First-principles data

[DFT (PBEsol)] Cl6 K2 Na1 Sm1 [Fm-3m]: cell volume = 1199 Å³, number of atoms in the cell = 40
[DFT (r2SCAN)] V3W3Si2 [R32]: cell volume (hexagonal axes, 24 atoms) = 329.8 Å³
[DFT (r2SCAN)] double perovskite LiSr2OsO6: cell volume (20 atoms) = 241.2 Å³
[DFT (r2SCAN)] ordered HgSe0.75Te0.25 [Pmm2]: cell volume (8 atoms) = 247.7 Å³, volume per atom = 30.97 Å³
[PET-OMAD-S+D3(BJ) (machine-learned potential)] Ta2O5 [Pbam] (remark: doubtful: it relaxed to a cell whose proportions differ from the given one's by over 8%): cell volume (Z = 2) = 232.0 Å³
[DFT (PBEsol)] VCr3B8 [Pm]: cell volume (Z = 1) = 93.48 Å³
[DFT (PBE)] Ge1 Ni6 Si2 [P-6]: cell volume = 103.5 Å³, number of atoms in the cell = 9, volume per atom = 11.50 Å³
[DFT (r2SCAN)] P1 Rh1 Se1 [P213]: cell volume = 197.8 Å³, number of formula units Z = 4, volume per atom = 16.48 Å³